DFT-PBEsol predicts that Cu3Au-type MnPt3 has a cell volume V of 58.10 Å³, a number of formula units Z of 1 and a volume per atom of 14.53 Å³. DFT-PBEsol gives Ir2RuCuAl8 [Cmmm, no. 65] a unit cell volume (Z = 2) of 399.5 Å³ and a volume per atom of 16.65 Å³. DFT-r2SCAN predicts that RuRh2Pt6 [C2/m, no. 12] has a unit-cell volume of 265.1 Å³, a number of formula units Z of 2 and a volume per atom of 14.73 Å³. DFT-r2SCAN gives Ba4Y2Ti4O15 [R3, no. 146] a cell volume (hexagonal axes) of 2000 Å³ and a number of formula units Z of 6. DFT-r2SCAN gives AlPO4 [Cmcm] a unit cell volume (Z = 4) of 231.8 Å³ and a volume per atom of 9.660 Å³. DFT-r2SCAN gives BaCaPb2Sn2 [R-3m] a cell volume (hexagonal axes) of 637.2 Å³ and a number of formula units Z of 3. r2SCAN+U predicts that Rb2Co3AcF12 [R-3] has a conventional cell volume (hexagonal axes) of 834.3 Å³ and a number of formula units Z of 3. r2SCAN+rVV10 gives MgCu2SnSe4 [Pmn21] a volume of the unit cell (Z = 2) of 379.3 Å³ and a volume per atom of 23.71 Å³. DFT-PBEsol predicts that HfV5Sn2 [P-4m2, no. 115] has a cell volume (8 atoms) of 126.2 Å³. DFT-r2SCAN predicts that Nd16O25 [R3, no. 146] has a volume of the conventional unit cell (hexagonal axes, 123 atoms) of 2087 Å³. DFT-r2SCAN predicts that CaAg2P2 [I4/mmm, no. 139] has a conventional cell volume of 190.9 Å³ and a number of atoms in the cell of 10. r2SCAN+D3(BJ) gives Zr2SSe2Te [P3m1, no. 156] a unit cell volume (12 atoms) of 314.1 Å³. rev-vdW-DF2 gives AlInB8P6Sb4 [Pm, no. 6] a unit cell volume of 329.2 Å³, a number of formula units Z of 1 and a volume per atom of 16.46 Å³. r2SCAN+rVV10 gives ScRu2Si2 [I4/mmm] a conventional cell volume of 155.7 Å³ and a number of atoms in the cell of 10. r2SCAN+rVV10 gives Ba2OS [Pmmn, no. 59] a cell volume (Z = 2) of 221.3 Å³. DFT-r2SCAN predicts that KLa5S8 [I-4, no. 82] has a volume of the conventional unit cell (28 atoms) of 686.3 Å³. BEEF-vdW predicts that 1T-PtS2 [P-3m1, no. 164] (remark: doubtful: it relaxed to a cell whose proportions differ from the given one's by over 8%) has a volume of the conventional unit cell of 64.77 Å³, a number of atoms in the cell of 3 and a volume per atom of 21.59 Å³. DFT-PBEsol predicts that BaSr2Ti3O9 [P-3m1, no. 164] has a cell volume V (15 atoms) of 181.8 Å³. r2SCAN+rVV10 predicts that Lu3Rh2Cd [P4/mmm, no. 123] has a unit cell volume of 120.5 Å³, a number of formula units Z of 1 and a volume per atom of 20.09 Å³. MACE-MPA-0 (machine-learned potential) gives Y2CuGa [P4/mmm, no. 123] a conventional cell volume of 88.61 Å³ and a number of formula units Z of 1. DFT-r2SCAN gives bcc Fe [Im-3m, no. 229] a conventional cell volume of 23.42 Å³ and a number of atoms in the cell of 2. DFT-PBE predicts that Co [Fm-3m, no. 225] has a cell volume of 43.85 Å³ and a number of atoms in the cell of 4. DFT-HSE06 gives U2Ta [P6/mmm] a unit-cell volume of 56.78 Å³, a number of formula units Z of 1 and a volume per atom of 18.93 Å³. PET-OMat-S+D3(BJ) (machine-learned potential) gives Rb2GeSnIBr5 [Pmmm, no. 47] a cell volume V of 373.4 Å³ and a number of formula units Z of 1. MACE-MPA-0 (machine-learned potential) predicts that MnFeCo6B4 [Amm2, no. 38] has a volume of the unit cell of 208.8 Å³, a number of atoms in the cell of 24 and a volume per atom of 8.700 Å³. DFT (LDA) gives corundum (Al2O3) a volume of the unit cell (hexagonal axes, Z = 6) of 249.2 Å³. r2SCAN+rVV10 gives Ba3Ge2Si2Te [Cm, no. 8] a unit cell volume (32 atoms) of 1054 Å³. MACE-MPA-0 (machine-learned potential) gives TaCoPtAl5 [Pmm2, no. 25] a cell volume V (8 atoms) of 115.5 Å³. PET-OMAD-S (machine-learned potential) gives rocksalt ZnS [Fm-3m, no. 225] a volume of the conventional unit cell (Z = 4) of 126.4 Å³ and a volume per atom of 15.80 Å³. DFT-PBEsol predicts that MnV2O4 [Fd-3m, no. 227] (remark: not the ground state) has a cell volume V (56 atoms) of 594.6 Å³. rev-vdW-DF2 gives GaIn5P3As3 [P3m1, no. 156] a cell volume V (12 atoms) of 325.1 Å³. DFT-PBEsol gives ZnHfN2 [R-3m, no. 166] a volume of the conventional unit cell (hexagonal axes) of 163.8 Å³ and a number of atoms in the cell of 12.